Calculated properties

We ran DFT-r2SCAN on ScNiRu2Ga4 (No. 166) and found that its absolute value of eQV_zz/h at the nickel nucleus is 5.98 MHz, its highest NQR transition frequency for Ni is 2.99 MHz, its V_zz(Ru) is 0.78 ×10²¹ V/m², its quadrupole asymmetry parameter for ruthenium is 0.00, its absolute value of eQV_zz/h at the ruthenium nucleus is 8.64 MHz and its highest NQR transition frequency for Ru is 2.59 MHz.

When Tl2(SH)Br (No. 11) is calculated with r²SCAN+rVV10, the absolute value of eQV_zz/h at the sulfur nucleus is 25.2 MHz, the highest NQR transition frequency for S is 12.6 MHz, the V_zz(Br) is 6.19 ×10²¹ V/m², the quadrupole asymmetry parameter for bromine is 0.50, the absolute value of eQV_zz/h at the bromine nucleus is 46.2 MHz and the highest NQR transition frequency for Br is 24.1 MHz.

We ran r²SCAN+rVV10 on Cs8H3Br4Cl (No. 166) and found that its absolute value of eQV_zz/h at the chlorine nucleus is 0.673 MHz and its highest NQR transition frequency for Cl is 0.337 MHz.

We ran DFT-r2SCAN on KCr3Se3 (No. 176) and found that its absolute value of eQV_zz/h at the chromium nucleus is 10.2 MHz, its highest NQR transition frequency for Cr is 5.67 MHz, its V_zz(Se) is -6.20 ×10²¹ V/m² and its quadrupole asymmetry parameter for selenium is 0.39.

When YFe3Ga2 (No. 191) is calculated with DFT-r2SCAN, the absolute value of eQV_zz/h at the gallium nucleus is 42.9 MHz and the highest NQR transition frequency for Ga is 21.4 MHz.

We ran DFT-r2SCAN on Sc3Mn2PdGe3 (No. 38) and found that its absolute value of eQV_zz/h at the palladium nucleus is 2.70 MHz and its highest NQR transition frequency for Pd is 0.804 MHz.

When SrEuCl2F2 (No. 99) is calculated with DFT-r2SCAN, the absolute value of eQV_zz/h at the europium nucleus is 22.5 MHz, the highest NQR transition frequency for Eu is 6.74 MHz, the V_zz(F) is -0.54 ×10²¹ V/m² and the quadrupole asymmetry parameter for fluorine is 0.35.

We ran DFT-r2SCAN on Y3Mg3PdPtCu (P-6) and found that its absolute value of eQV_zz/h at the copper nucleus is 3.00 MHz and its highest NQR transition frequency for Cu is 1.50 MHz.

We ran DFT-r2SCAN on TaNi9Ga2 (No. 123) and found that its absolute value of eQV_zz/h at the gallium nucleus is 1.36 MHz and its highest NQR transition frequency for Ga is 0.682 MHz.

When KCrS2 (R-3m) is calculated with DFT-r2SCAN, the absolute value of eQV_zz/h at the chromium nucleus is 3.77 MHz, the highest NQR transition frequency for Cr is 1.89 MHz, the V_zz(S) is -2.31 ×10²¹ V/m², the quadrupole asymmetry parameter for sulfur is 0.00, the absolute value of eQV_zz/h at the sulfur nucleus is 3.88 MHz and the highest NQR transition frequency for S is 1.94 MHz.

We ran DFT-r2SCAN on ZrNi2P2 (No. 164) and found that its absolute value of eQV_zz/h at the nickel nucleus is 12.9 MHz, its highest NQR transition frequency for Ni is 6.43 MHz and its V_zz(P) is -0.01 ×10²¹ V/m².

We ran r²SCAN+rVV10 on ordered Sr0.5Ca0.5AgBi (No. 164) and found that its absolute value of eQV_zz/h at the bismuth nucleus is 268 MHz and its highest NQR transition frequency for Bi is 44.7 MHz.